Compound	Symmetry	System	Theory	Remark	Result
Ba3Zr2S7	P42/mnm	-	r2SCAN+rVV10	-	elastic constant (C11) 90.5 GPa; elastic constant (C12) 71.4 GPa; elastic constant (C13) 40.8 GPa; elastic constant (C33) 111 GPa; elastic constant (C44) 23.1 GPa; elastic constant (C66) 46.4 GPa
BaNi4Sb2	R-3m, No. 166	-	DFT-r2SCAN	-	states at Fermi level with spin-orbit coupling 0.51 per eV per atom
Hg2GeSiP4	I-4, No. 82	-	DFT-PBEsol	-	bulk modulus 80 GPa
Pd5Sn3	Cmmm, No. 65	-	DFT-r2SCAN	-	states at the Fermi level per eV per atom of its element (Pd 4d) 0.25; states at the Fermi level per eV per atom of its element (Sn 5s) 0.11; states at the Fermi level per eV per atom of its element (Sn 5p) 0.35
F-43m CuCl(110) on Fd-3m Si(110), fit 2	-	-	DFT-HSE06	this method missed its lab check	conduction offset (film less substrate) 1.59 eV
Fe3NiS6	R-3, No. 148	-	DFT-HSE06	doubtful	largest spin moment on one atom 3.827 μB
stannite Cu2MgSnS4	-	-	HSE06 with spin–orbit coupling	-	undoped conductivity over relaxation time (a, 900 K) 0.00079 ×10¹⁸ per Ω m s; undoped conductivity over relaxation time (c, 900 K) 0.00077 ×10¹⁸ per Ω m s
C12H12Br2CdN2O2	P-1, No. 2	v_C defect, Wyckoff position 2i (0.41, 0.83, 0.52)	DD-RSH-CAM	further charges may be stable	transition level above valence band (+1/0) 0.75 eV; transition level below conduction band (+1/0) 3.97 eV